At the r2SCAN with spin–orbit coupling level, BeZrSi [P6_3/mmc, no. 194] (remark: The undoped crystal's own electrons and holes change the coefficient by 10 μV/K or more up to 10²¹ per cm³ at 300 K, up to 10²¹ at 600 K and up to 10²¹ at 900 K, and the second set's often at heavier doping and lower temperature too. Those values, of which some even have their sign reversed, hang on the overlap, and on giving electrons and holes the same relaxation time. HSE06 gives these bands no gap) shows a thermopower S (undoped, a direction, 300 K) of -19 μV K⁻¹, a thermopower S (undoped, a direction, 600 K) of -14 μV K⁻¹, a thermopower S (undoped, a direction, 900 K) of -10 μV K⁻¹, a Seebeck coefficient Sc of the undoped material at 300 K of -9 μV K⁻¹, a Seebeck coefficient Sc of the undoped material at 600 K of -17 μV K⁻¹ and a Seebeck coefficient Sc of the undoped material at 900 K of -24 μV K⁻¹.

At the RS-DDH level, mercuric fluoride [Pnma, no. 62] shows a computed electronic band gap of 3.06 eV.